Calculated properties

At the r2SCAN meta-GGA level, AcNi2Ge [R-3m] shows a unit-cell volume (hexagonal axes, Z = 3) of 229.2 Å³.
According to rMS-RPBEl, MnCN2 (manganese carbodiimide) [P63/mmc] (remark: not the ground state) has a unit-cell volume of 96.08 Å³, a number of formula units Z of 2 and a volume per atom of 12.01 Å³.
According to DFT (PBEsol), lithium magnesium fluoride (LiMgF3) [Cmcm] has a unit-cell volume of 195.1 Å³, a number of formula units Z of 4 and a volume per atom of 9.757 Å³.
According to DFT (PBEsol), intermetallic Co8AgPd [C2/m] has a unit-cell volume of 231.2 Å³ and a number of atoms in the cell of 20.
According to HSE06 hybrid DFT, K2NbSbO6 [Fm-3m] has a unit-cell volume of 499.2 Å³ and a number of formula units Z of 4.
At the HSE06 hybrid DFT level, ZrGaTl2 [I4/mmm] shows a unit-cell volume of 174.0 Å³ and a number of atoms in the cell of 8.
According to HSE06+D3, hexagonal Mn3Ge [P63/mmc] has a unit-cell volume (8 atoms) of 123.1 Å³ and a volume per atom of 15.39 Å³.
At the r2SCAN meta-GGA level, praseodymium gallium selenide (Pr3GaSe2) [Immm] shows a unit-cell volume (12 atoms) of 337.3 Å³.
According to PBE+D3(BJ), Ga4Se3S [Pm] has a unit-cell volume of 189.1 Å³, a number of formula units Z of 1 and a volume per atom of 23.64 Å³.
According to r2SCAN meta-GGA, Pt4Pd5Au3 [Cm] has a unit-cell volume (Z = 2) of 374.9 Å³.
At the r2SCAN meta-GGA level, FePd3Ni4 [I4/mmm] shows a unit-cell volume (Z = 2) of 199.9 Å³.
At the r2SCAN meta-GGA level, gadolinium copper tin sulfide (Gd3CuSnS7) [P63] shows a unit-cell volume (24 atoms) of 523.4 Å³.
According to PET-OMat-S (machine-learned potential), indium tin bismuth antimonide (In4Sn4Bi3Sb) [P-43m] has a unit-cell volume (12 atoms) of 415.0 Å³.
At the HSE06 hybrid DFT level, AgAlO2 (silver aluminum oxide) [Pna21] shows a unit-cell volume (16 atoms) of 205.6 Å³.
According to PET-OMAD-S (machine-learned potential), RbYAl8 [C2/m] has a unit-cell volume of 426.8 Å³ and a number of formula units Z of 2.
At the DFT (PBEsol) level, Ga4N2AsSb [P3m1] shows a unit-cell volume (8 atoms) of 136.9 Å³ and a volume per atom of 17.11 Å³.